Simulation summary

SnTiWTe6 (No. 8); DFT (PBE); unit cell volume 530.0 Å³; number of formula units Z 2; volume per atom 29.45 Å³